YPd12Bi3 (space group #123) by r2SCAN => absorption of a small sphere in water (400 to 700 nm) 13 μm²/μm³, absorption of a small sphere in water (700 to 1350 nm) 4.2 μm²/μm³
rhombohedral BaTiO3 (space group R3m) by r2SCAN => formation energy -3.41 eV/atom [measured: BaTiO3 (P4mm): formation enthalpy -1659.8 kJ/mol (298 K)]
MgAl2O4 (space group Cmcm), S substituting for O (next to 2 Al and 2 Mg), 1 in 40 by r2SCAN => substitution energy 6.17 eV
NiRh2InC (space group P4/mmm) by r2SCAN => mean interband ε2 from 800 to 2500 nm 29
ErAuAl (space group #62) by r2SCAN => mean Bader charge (Er) 1.64 e, mean Bader charge (Au) -2.91 e, mean Bader charge (Al) 1.27 e
MoIr3 (space group P63/mmc) by r2SCAN (remark: metallic, and in good metals electrons carry most of the heat) => electronic thermal conductivity by Wiedemann Franz at 300 K 50 W/(m K), bulk over shear modulus 1.81, longitudinal sound speed 5.73 km/s, transverse sound speed 3.23 km/s, mean sound speed 3.60 km/s, Debye temperature 440 K, minimum lattice thermal conductivity 1.1 W/(m K)
FeCoP2 (space group #11) by r2SCAN => permittivity at 633 nm (ε1) 11, permittivity at 633 nm (ε2) 20
RuPt3 (space group #221) by PBEsol => bulk modulus 303 GPa